Simulation summary

Within PBE, RhTe (F-43m) is found to have a unit cell volume of 211.2 Å³ and a number of formula units Z of 4.